formula & symmetry & method & result \\
\hline
W2Mo2GeSi7 & P4mm & r2SCAN+SOC & conventional cell volume 163.1 Å³; number of formula units Z 1; volume per atom 13.59 Å³ \\
Fe5Cu2S8 & P-4m2, no. 115 & DFT (r2SCAN) & conventional cell volume (15 atoms) 305.7 Å³; volume per atom 20.38 Å³ \\
AuNb2B2 & Cmmm, no. 65 & DFT (r2SCAN) & conventional cell volume 127.2 Å³; number of formula units Z 2 \\
CoVSi & P-62m, no. 189 & MACE-MPA-0 (machine-learned potential) & conventional cell volume 108.1 Å³; number of formula units Z 3; volume per atom 12.01 Å³ \\
Tl3PS4 & R3m, no. 160 & r2SCAN+rVV10 & conventional cell volume (hexagonal axes) 605.5 Å³; number of atoms in the cell 24 \\
Pd2B & P6_3/mmc, no. 194 & hybrid DFT (HSE06) & conventional cell volume (6 atoms) 74.15 Å³ \\
AlCoS3 & Pnma, no. 62 & DFT (r2SCAN) & conventional cell volume 375.8 Å³; number of atoms in the cell 20 \\
CdAl2 & Fm-3m & hybrid DFT (HSE06) & conventional cell volume (12 atoms) 255.4 Å³ \\
CuNaRb4O2Se & P4/mmm, no. 123 & r2SCAN+rVV10 & conventional cell volume (9 atoms) 256.8 Å³ \\
Cs2SrSe2O8 & R-3m & SevenNet-l3i5 (machine-learned potential) & conventional cell volume (hexagonal axes, 39 atoms) 736.9 Å³ \\
PdPtMg2 & Fm-3m, no. 225 & DFT (PBE) & conventional cell volume 256.0 Å³; number of atoms in the cell 16 \\
Nb2LiNaO6 & R3, no. 146 & DFT (PBE) & conventional cell volume (hexagonal axes) 354.4 Å³; number of formula units Z 3 \\
PdCo & Pm-3m, no. 221 & revPBE & conventional cell volume (2 atoms) 27.56 Å³ \\
CaAg2GeSi & I4mm & SevenNet-l3i5 (machine-learned potential) & conventional cell volume (Z = 2) 201.8 Å³ \\
MoGaCuO5 & Pca2_1, no. 29 & DFT (r2SCAN) & conventional cell volume 409.6 Å³; number of formula units Z 4 \\
Hf7Ta & Im-3m & DFT (r2SCAN) & conventional cell volume (16 atoms) 343.9 Å³; volume per atom 21.50 Å³ \\
Ti2CaBaO6 & P4/mmm, no. 123 & PET-OMAD-S (machine-learned potential) & conventional cell volume 119.3 Å³; number of formula units Z 1; volume per atom 11.93 Å³ \\
NiCoFe & P3m1, no. 156 & DFT (PBEsol) & conventional cell volume (Z = 1) 31.86 Å³; volume per atom 10.62 Å³ \\
LaPSe & Pnma & DFT (PBEsol) & conventional cell volume 574.1 Å³; number of formula units Z 8; volume per atom 23.92 Å³ \\
Au2ZnGeTe4 & I-4 & vdW-DF-cx & conventional cell volume (Z = 2) 481.9 Å³ \\
SiO2 & Ama2, no. 40 & SevenNet-l3i5 (machine-learned potential) & conventional cell volume 380.7 Å³; number of formula units Z 8; volume per atom 15.86 Å³ \\
ZrMnO3 & R3c, no. 161 & rigid-ion Morse (force field) & conventional cell volume (hexagonal axes, Z = 6) 370.7 Å³ \\
InAg2Ce & P4_2/mmc, no. 131 & DFT (PBEsol) & conventional cell volume 351.8 Å³; number of atoms in the cell 16 \\
NbAuSe2 & P6_3/mmc, no. 194 & DFT (r2SCAN) & conventional cell volume (Z = 2) 171.4 Å³; volume per atom 21.42 Å³ \\
Ga4Al2N5As & P3m1 & SevenNet-0 (machine-learned potential) & conventional cell volume 157.1 Å³; number of atoms in the cell 12 \\
Co3CrO8 & R-3m, no. 166 & PBE+D3(BJ) & conventional cell volume (hexagonal axes, 36 atoms) 367.3 Å³ \\
HgCl2 & C2/m & r2SCAN+D4 & conventional cell volume 170.8 Å³; number of formula units Z 2; volume per atom 28.47 Å³ \\
InPtHfLi & F-43m, no. 216 & hybrid DFT (HSE06) & conventional cell volume (Z = 4) 268.4 Å³ \\
Ca2NBr & R-3m & SevenNet-l3i5 (machine-learned potential) & conventional cell volume (hexagonal axes) 249.8 Å³; number of formula units Z 3; volume per atom 20.82 Å³ \\
Hf4N & Pm-3m, no. 221 & DFT (r2SCAN) & conventional cell volume 90.36 Å³; number of formula units Z 1 \\
V3Nb3N & Fd-3m, no. 227 & DFT (r2SCAN) & conventional cell volume 1576 Å³; number of atoms in the cell 112 \\
Cu3AgPb2Te6 & P1 & DFT (PBEsol) & conventional cell volume 359.8 Å³; number of formula units Z 1 \\